Computed values

With r2SCAN, we obtain for TiNbAu8 in P4/m (remark: doubtful) a conventional cell volume (Z = 1) of 172.5 Å³.
With r2SCAN, we obtain for InPt2Te3 in P-3m1 a volume of the conventional unit cell of 144.7 Å³ and a number of formula units Z of 1.
With r2SCAN, we obtain for Mn4FeNi in P4/mmm a conventional cell volume of 77.04 Å³ and a number of atoms in the cell of 6.
With r2SCAN, we obtain for ScHfZn4 in Pmmm a unit cell volume (6 atoms) of 100.4 Å³ and a volume per atom of 16.74 Å³.
Calculations on beta-In2Se3 in R-3m with r2SCAN yield a unit-cell volume (hexagonal axes) of 397.7 Å³ and a number of formula units Z of 3.
Calculations on AgInS2 in P-4m2 with r2SCAN yield a cell volume (Z = 1) of 98.06 Å³.
Calculations on Pd2Cu3In in P-62m with r2SCAN yield a volume of the unit cell (Z = 1) of 86.04 Å³.
With vdW-DF2, we obtain for Ca2Ge in Pnma a conventional cell volume (12 atoms) of 349.0 Å³.
With r2SCAN, we obtain for Ba2Ca2SiGeS8 in Pm a volume of the conventional unit cell (14 atoms) of 354.7 Å³.
With HSEsol, we obtain for KBS2 in I-42d a cell volume V of 290.9 Å³, a number of atoms in the cell of 16 and a volume per atom of 18.18 Å³.
Calculations on Ti2S in P63/mmc with mBEEF yield a unit cell volume (Z = 2) of 95.63 Å³.
Calculations on IrPdIn2 in P21 with r2SCAN+rVV10 yield a unit-cell volume of 138.9 Å³ and a number of formula units Z of 2.